First-principles data

Compound; Space group; Functional; F ion's valence in the Hubbard-I limit; Energy to bring an electron from the filled bands into the f shell, in the Hubbard-I limit [eV]
Rh3Si5U2; Ibam, no. 72; the Hubbard-I limit (on PBEsol, with multiplets scaled as the lanthanides' are); 4; 0.5